Simulation summary

Crystal; Space group; Case; Method; Remark; Result
Cs₃VF₆; P2₁/c; -; r2SCAN+U; -; V/N 21.2 Å3/atom
KInO2; P63/mmc; -; GGA-PBEsol; -; average electron effective mass 0.30 m0
TlFeP₃O₉; P1; -; r2SCAN+U shifted to the HSE06 gap; -; "threshold energy for direct absorption of 1 per micrometer 5.82 eV; computed optical absorption onset relative to Eg 1.80 eV; threshold energy for direct absorption of 10 per micrometer 6.76 eV; direct absorption coefficient at 589 nm 0.00 per μm; ideal solar cell efficiency for a 0.5 μm thick absorber with direct absorption only 0.0 %"
Ba₃Hf₂O₇; I4/mmm; biaxial ε∥ = +0.75%, (100) plane; GGA-PBEsol; -; V/N 15.7 Å3/atom
Ba₂Pb(AsO₄)₂; R3̄m; -; r²SCAN; -; "Ba 5p orbital occupancy per atom 5.9; band center ε_5p − E_VBM of occupied Ba states -10.47 eV; Pb 6s orbital occupancy per atom 1.9; band center ε_6s − E_VBM of occupied Pb states -5.20 eV; Pb 6p orbital occupancy per atom 0.8; band center ε_6p − E_VBM of occupied Pb states -2.51 eV"
Mg₂ZrGa; P4/mmm; -; r²SCAN; -; "zirconium 4d density of states at the Fermi energy per eV per zirconium atom 1.21; gallium 4s density of states at the Fermi energy per eV per gallium atom 0.003; gallium 4p density of states at the Fermi energy per eV per gallium atom 0.19"
Cs₂RbSb₂Br₉; P3̄m1; Sb-121 Moessbauer spectrometry; r2SCAN+rVV10; -; "Sb IS vs. InSb -8.69 mm/s; antimony nuclear quadrupole coupling e²Qq 1.62 mm/s; Vzz at the Sb nucleus -3.70 ×10²¹ V/m²; EFG asymmetry (Sb) 0.00"
Rb₂PtTe₂; Immm; (100) slab, 8.0 Å thick layer; r2SCAN+SOC; -; workfunction 3.33 eV
NaCm(SO₄)₂; P1̄; -; r²SCAN; -; spacing between the uppermost valence band and the next one of like spin 0.02 eV
Sr₂FeGeO₆; Fm3̄m; -; r2SCAN+U; -; "magnetization 0.42 T; Fermi-level spin polarization 43 %"
CsLaZnTe3; Cmcm; holes; HSE06 + spin-orbit coupling; -; "absolute Seebeck coefficient S(T = 300 K) at doping level N = 1e+18 cm⁻³ 454 μV/K; absolute Seebeck coefficient S(T = 300 K) at doping level N = 1e+19 cm⁻³ 264 μV/K; absolute Seebeck coefficient S(T = 300 K) at doping level N = 1e+20 cm⁻³ 118 μV/K; absolute Seebeck coefficient S(T = 300 K) at doping level N = 1e+21 cm⁻³ 34 μV/K"
Ba3Co(CN)3; P63/m; electrons; r2SCAN + spin-orbit coupling; The undoped crystal's own electrons and holes change the coefficient by 10 μV/K or more up to 10¹⁸ per cm³ at 600 K and up to 10¹⁹ at 900 K, and the second set's often at heavier doping and lower temperature too. Those values hang on the gap, and on giving electrons and holes the same relaxation time. r2SCAN usually makes a gap too narrow. HSE06 gives these bands a gap of 1.18 eV; "maximum power factor divided by relaxation time at 300 K 3.9 ×10¹⁰ W/(m K² s); maximum power factor divided by relaxation time at 600 K 9.7 ×10¹⁰ W/(m K² s); maximum power factor divided by relaxation time at 900 K 17 ×10¹⁰ W/(m K² s)"
Sr₅Mg₂₄Ge₁₈; Cmmm; -; r²SCAN; -; formation energy per atom -0.41 eV atom⁻¹
La₈Zn₂In; C2/m; -; r²SCAN; -; "volume-specific absorption cross-section σ_abs/V of a small sphere in H₂O (400–700 nm) 16 μm²/μm³; volume-specific absorption cross-section σ_abs/V of a small sphere in H₂O (700–1350 nm) 3.7 μm²/μm³"
Sc₂Si₉B₃₆C; Cm; (201̄) slab, outermost layer 2 Sc, subsurface Si, from the bulk band edges; r²SCAN; -; conduction band minimum below the vacuum level 4.06 eV
K8At5Br3; R-3m; interstitial H, in the growth that favours it most; r2SCAN+rVV10 with HSE06 band edges; -; formation energy for EF in the middle of the band gap 2.71 eV